CsAlF₄ (cesium tetrafluoroaluminate) in No. 189 was studied in DFT-r2SCAN, where its hole mass (in the ab plane) equals 49 m_e and its hole mass (along c) equals 12 m_e.
Na2PbGeBr6 in R3 was studied in r²SCAN+rVV10, where its hole mass (in the ab plane) equals 0.50 m_e and its hole mass (along c) equals 0.52 m_e.
CdGe₂Br₆ in No. 12 was studied in r²SCAN+rVV10, where its hole mass (at 6° from the normal to the bc plane) equals 1.2 m_e, its hole mass (along b) equals 1.6 m_e and its hole mass (at 6° from c) equals 1.9 m_e.
Within DFT-r2SCAN, YCuSnSe3 in Cmcm is found to have a hole mass (along a) of 0.62 m_e, a hole mass (along b) of 0.99 m_e and a hole mass (along c) of 2.9 m_e.